intermetallic TaMn4Ru in #216 by r2SCAN meta-GGA -> lattice constant a 6.630 Å, density 11.44 g/cm³, mean distance to the nearest neighbour 2.463 Å, shortest distance from Mn to its first shell of neighbours 2.321 Å, longest distance from Mn to its first shell of neighbours 2.367 Å
PF3 in Ama2 by r²SCAN+D3(BJ) (remark: doubtful) -> lattice constant a 7.939 Å, lattice constant b 8.044 Å, lattice constant c 4.319 Å
intermetallic Ca2RhIr3Sn4 in #115 by r2SCAN meta-GGA -> lattice constant a 4.423 Å, lattice constant c 10.96 Å
CaIn2SnO6 (calcium indium tin oxide) in #146, P = 12 GPa by HSE06 hybrid DFT -> lattice constant a 5.427 Å, lattice constant c 14.27 Å, density 6.632 g/cm³, mean distance to the nearest neighbour 2.065 Å, shortest distance from Ca to its first shell of neighbours 2.197 Å, longest distance from Ca to its first shell of neighbours 2.375 Å